Simulation summary

| Compound | Symmetry | Case | Theory | Result |
|---|---|---|---|---|
| VZrO<sub>4</sub> | No. 13 | neutral oxygen vacancy (3-fold site), calculated in a cell of 24 atoms | r2SCAN+D3(BJ)-ATM | calculated widest gap near the Fermi level 1.577 eV; calculated gap between filled and empty levels 0.299 eV |
| Ni<sub>3</sub>Mn | No. 139 | - | PBEsol | electron phonon coupling lambda (carriers by spin, minority) 0.19; transport electron phonon coupling (carriers by spin, minority) 0.23 |
| Ti2Rh2Sn | P4/mbm | - | r2SCAN | states at Fermi level with spin-orbit coupling 0.23 per eV per atom |
| CoMnScSi<sub>2</sub> | No. 119 | - | r2SCAN | interband ε2 (3 eV) 13; interband ε2 (5 eV) 9.1 |